Formula & Symmetry & Functional & Width of hyperbolic range [eV] & Mean interband ε2 from 800 to 2500 nm \\
\hline
intermetallic Pt2Cu3Zn4 & No. 12 & DFT (r2SCAN) & 0.00 & 38 \\
Sc5Mg2Ni2Au & P4/mbm & DFT (r2SCAN) & 0.00 & 41 \\
Sr2SnGeN & P21/m & r²SCAN+rVV10 & 0.42 & 5.1 \\
nickel germanide (Ni3Ge2) & No. 51 & DFT (r2SCAN) & 0.00 & 39 \\
Mg3Rh2Pt & Cmmm & DFT (r2SCAN) & 0.00 & 25 \\
intermetallic Y6Ir5 & No. 71 & DFT (r2SCAN) & 0.00 & 45 \\
intermetallic Ca3Au2Zn9 & No. 71 & DFT (r2SCAN) & 0.00 & 51 \\
MgInGe & P-62m & DFT (r2SCAN) & 0.00 & 43 \\
Ti6AlP2 & P-62m & DFT (r2SCAN) & 0.00 & 40 \\
intermetallic RhPd3 & No. 139 & DFT (r2SCAN) & 0.00 & 64 \\
calcium gallium silicide (Ca2GaSi3) & No. 44 & DFT (r2SCAN) & 0.00 & 25 \\
Y6PdSe2S3 & No. 12 & DFT (r2SCAN) & 0.00 & 29 \\
intermetallic Zr2AgZn2 & No. 127 & DFT (r2SCAN) & 0.00 & 32 \\
intermetallic YHf2Ga9 & No. 123 & DFT (r2SCAN) & 0.00 & 50 \\
AgSn5 & Cmmm & DFT (r2SCAN) & 0.00 & 66 \\
intermetallic CaMg5Rh6 & No. 71 & DFT (r2SCAN) & 0.00 & 23 \\
intermetallic Ir5PdAl6 & No. 65 & DFT (r2SCAN) & 0.00 & 35 \\
tetragonal ErSi2 & - & DFT (r2SCAN) & 0.00 & 52 \\
Ni5SbSe2 & No. 139 & r²SCAN+rVV10 & 0.00 & 28 \\
intermetallic Zr4CuGa3 & No. 25 & DFT (r2SCAN) & 0.00 & 30 \\
Sc2IrPd3Sn4 & P-4m2 & DFT (r2SCAN) & 0.00 & 35 \\
ZrCo2Ni4 & I4/mmm & DFT (r2SCAN) & 0.00 & 61 \\
ytterbium copper germanide (YbCuGe) & No. 194 & DFT (r2SCAN) & 0.00 & 32 \\